Simulation summary

We ran r²SCAN on HfZr3BN3 [Pm-3m] and found that its volume of the conventional unit cell is 99.84 Å³, its number of formula units Z is 1 and its volume per atom is 12.48 Å³.

We ran MACE-MPA-0 (machine-learned potential) on Mg₇CuO₈ [R3̄m, No. 166] and found that its volume of the conventional unit cell (hexagonal axes) is 464.1 Å³ and its number of atoms in the cell is 48.

When ordered Cd₀.₅Zn₀.₅Se [P3m1, No. 156] is calculated with GGA-PBEsol, the volume of the conventional unit cell (4 atoms) is 100.4 Å³.

We ran r²SCAN on Ni27ZnSi26 [Pm-3m] and found that its volume of the conventional unit cell (Z = 1) is 590.8 Å³ and its volume per atom is 10.94 Å³.

We ran GGA-PBEsol on TaWRhNi5 [Amm2] and found that its volume of the conventional unit cell is 194.3 Å³, its number of atoms in the cell is 16 and its volume per atom is 12.14 Å³.

When Ba₃ZrTi₂O₉ [Pmm2, No. 25] is calculated with r²SCAN, the volume of the conventional unit cell is 205.2 Å³ and the number of atoms in the cell is 15.

We ran HSE on LaCo₂Ga [R3̄m, No. 166] and found that its volume of the conventional unit cell (hexagonal axes) is 246.7 Å³ and its number of atoms in the cell is 12.

When cubic antiperovskite Ca₃AsN is calculated with r²SCAN, the volume of the conventional unit cell is 106.4 Å³, the number of formula units Z is 1 and the volume per atom is 21.28 Å³.

We ran LDA on chalcopyrite silver aluminum selenide [I4̄2d, No. 122] and found that its volume of the conventional unit cell is 373.3 Å³ and its number of formula units Z is 4.

We ran r²SCAN on Cu₆Hf₂ZrAs₆ [P3̄1m, No. 162] and found that its volume of the conventional unit cell (15 atoms) is 254.8 Å³.

We ran LDA on AgCuBi [I4mm, No. 107] and found that its volume of the conventional unit cell is 113.0 Å³ and its number of atoms in the cell is 6.

When Ba6Au3Zn [P21/m] is calculated with r²SCAN, the volume of the conventional unit cell (Z = 2) is 844.6 Å³.

We ran r²SCAN on In4HfGeSi2O14 [Cm] and found that its volume of the conventional unit cell is 571.3 Å³, its number of atoms in the cell is 44 and its volume per atom is 12.98 Å³.

When Ba₂Cd₆In [P3̄m1, No. 164] is calculated with r²SCAN+rVV10, the volume of the conventional unit cell is 248.5 Å³ and the number of atoms in the cell is 9.

We ran PET-OMAD-S (machine-learned potential) on YAgCuSi₂ [I4̄m2, No. 119] and found that its volume of the conventional unit cell is 165.9 Å³ and its number of formula units Z is 2.

When GaVO4 [Cmcm] is calculated with MS-B86bl, the volume of the conventional unit cell is 286.2 Å³ and the number of atoms in the cell is 24.

When PbSrTi₂O₆ [Amm2, No. 38] is calculated with GGA-PBEsol, the volume of the conventional unit cell is 241.6 Å³ and the number of formula units Z is 2.

We ran r²SCAN on ZrNb₃C₃ [R3m, No. 160] and found that its volume of the conventional unit cell (hexagonal axes, 21 atoms) is 273.3 Å³.

When YPd2In [Fm-3m] is calculated with r²SCAN, the volume of the conventional unit cell (16 atoms) is 307.7 Å³.

We ran GGA-PBEsol on ilmenite-type zinc metatitanate [R3̄, No. 148] and found that its volume of the conventional unit cell (hexagonal axes, Z = 6) is 307.9 Å³ and its volume per atom is 10.26 Å³.

When potassium hexafluorophosphate [P3̄m1, No. 164] is calculated with r²SCAN+rVV10, the volume of the conventional unit cell is 259.8 Å³, the number of atoms in the cell is 16 and the volume per atom is 16.24 Å³.

When Yb₃Co₂H₁₂ [P3̄m1, No. 164] is calculated with r²SCAN, the volume of the conventional unit cell is 147.2 Å³ and the number of atoms in the cell is 17.

When Cd₄Zn₄Se₇Te [P3m1, No. 156] is calculated with Stillinger-Weber (force field), the volume of the conventional unit cell (16 atoms) is 411.4 Å³.

When Pd₃In₇ [Im3̄m, No. 229] is calculated with GGA-PBEsol, the volume of the conventional unit cell is 840.0 Å³ and the number of atoms in the cell is 40.

When PbTi3O7 [P21/m] is calculated with r²SCANh, the volume of the conventional unit cell (22 atoms) is 265.5 Å³.

We ran HSE on Heusler TaNi₂Al and found that its volume of the conventional unit cell (Z = 4) is 208.9 Å³ and its volume per atom is 13.05 Å³.

We ran r²SCAN+U on CoInTeO₆ [P312, No. 149] and found that its volume of the conventional unit cell (Z = 1) is 99.36 Å³.

When carbon dioxide [Fm3̄m, No. 225] is calculated with GGA-PBEsol, the volume of the conventional unit cell (12 atoms) is 86.67 Å³.

When Na4MgNi3F12 [Cmmm] is calculated with PBE+U, the volume of the conventional unit cell is 502.4 Å³ and the number of formula units Z is 2.

We ran r²SCAN on Sr2FeZnO6 [Fm-3m] and found that its volume of the conventional unit cell (Z = 4) is 465.9 Å³ and its volume per atom is 11.65 Å³.

When CsZr₂(AsO₄)₃ [R3̄c, No. 167] is calculated with r²SCAN, the volume of the conventional unit cell (hexagonal axes, Z = 6) is 1782 Å³.

When ScPt2Ga4 [R-3m] is calculated with GGA-PBEsol, the volume of the conventional unit cell (hexagonal axes) is 343.4 Å³, the number of atoms in the cell is 21 and the volume per atom is 16.35 Å³.